DFT results

Calculations on Ba₃Sr₂Fe₃O₁₂ (R3m) with r²SCAN+U yield a volume of the unit cell (hexagonal axes) of 805.2 Å³ and a number of formula units Z of 3.
With DFT (LDA), we obtain for InSe (Pnnm) (remark: doubtful: it relaxed to a cell whose proportions differ from the given one's by over 8%) a volume of the unit cell of 198.0 Å³, a number of atoms in the cell of 8 and a volume per atom of 24.75 Å³.
Calculations on InTaS₂ (P6₃/mmc) with DFT-r2SCAN yield a volume of the unit cell (8 atoms) of 167.4 Å³.
Calculations on Li₄Fe₃CrO₈ (C222) with r²SCAN+U yield a volume of the unit cell (32 atoms) of 283.2 Å³.
With mBEEF, we obtain for ZnWN₂ (P6₃mc) a volume of the unit cell of 83.92 Å³, a number of atoms in the cell of 8 and a volume per atom of 10.49 Å³.
With rev-vdW-DF2, we obtain for NbSbBr (P3m1) a volume of the unit cell (3 atoms) of 74.02 Å³ and a volume per atom of 24.67 Å³.
Calculations on ordered Cd₀.₅Zn₀.₅Se (P4̄m2) with PBE+D3(BJ) yield a volume of the unit cell of 103.0 Å³, a number of atoms in the cell of 4 and a volume per atom of 25.76 Å³.
With rVV10, we obtain for C₆H₁₂AgN₂O₈ (P1̄) a volume of the unit cell of 267.8 Å³, a number of atoms in the cell of 29 and a volume per atom of 9.236 Å³.
With AM05, we obtain for Li₂ZrMoO₆ (R3) a volume of the unit cell (hexagonal axes) of 340.7 Å³ and a number of formula units Z of 3.
With DFT-r2SCAN, we obtain for LaReRuSi₂ (I4̄m2) a volume of the unit cell (10 atoms) of 182.3 Å³.
Calculations on CaOCl (C2/m) with optB88-vdW yield a volume of the unit cell of 237.4 Å³ and a number of atoms in the cell of 12.
Calculations on Ba4Hf3O8(O2)2 (C2/m) with r²SCAN+rVV10 yield a volume of the unit cell (38 atoms) of 566.6 Å³ and a volume per atom of 14.91 Å³.
With DFT-PBE, we obtain for TaIrSi₂ (Pmn2₁) a volume of the unit cell of 116.2 Å³ and a number of atoms in the cell of 8.
Calculations on Sr2SnS3F2 (Pnma) with vdW-DF2 yield a volume of the unit cell (Z = 4) of 723.5 Å³.
Calculations on BaSrZn₂SiAl (P3m1) with DFT-PBEsol yield a volume of the unit cell of 155.1 Å³ and a number of atoms in the cell of 6.
With DFT-r2SCAN, we obtain for Na₅InS₄ (P2₁/m) a volume of the unit cell (Z = 2) of 464.0 Å³.